DFT results

KDy(C2O4)(SO4)·H2O [P2_1/c, #14], (001) surface plane, outermost layer O, subsurface 2 H (out of DyH2), O, S, 2 O, O, Dy (out of DyH2) and O, from the bulk band edges | r2SCAN+rVV10 (remark: 4f levels left out) | surface electron affinity 4.3 eV
CoRu8 [I4/mmm], on the lattice of CoNi8 | HSE06 hybrid DFT | density of states within about 0.2 eV of the Fermi level 0.635 states/eV per atom
InGaP2(001) (P-4m2) [zincblende (100)]/ZnSiAs2(100) (I-42d), coincidence cell 4 | r2SCAN+rVV10 | shortest distance across 2.32 Å | interface dipole 0.36 eV
InPSe3S [P1, #1] | r2SCAN meta-GGA | band edge's slope at 300 K (valence edge at a fixed lattice) 0.28 meV/K | band edge's zero point shift (valence edge at a fixed lattice) 45 meV | band edge's shift at 300 K (valence edge at a fixed lattice) 108 meV